non-crystalline (ZnO)0.656(SnO2)0.318(In2O3)0.026; r2SCAN+rVV10 (remark: a learned potential made the glass); high-frequency dielectric constant 4.30; εs 14.8
non-crystalline 30Al2O3·23.8Ta2O5·46.2TiO2; r2SCAN+rVV10 (remark: a learned potential made the glass); high-frequency dielectric constant 4.05; εs 16.5
amorphous Si72Y28 oxynitride with 48% N; r2SCAN+rVV10 (remark: a learned potential made the glass); high-frequency dielectric constant 3.67; εs 10.7
non-crystalline Al0.5Hf0.5O0.7N0.7; r2SCAN+rVV10 (remark: a learned potential made the glass); high-frequency dielectric constant 4.78; εs 16.0
non-crystalline 63HfO2·21.2Al2O3·15.8TiO2; r2SCAN+rVV10 (remark: a learned potential made the glass); high-frequency dielectric constant 4.11; εs 18.9
non-crystalline Ge19Si28Se40S13; r2SCAN+rVV10 (remark: a learned potential made the glass); high-frequency dielectric constant 6.71; εs 9.80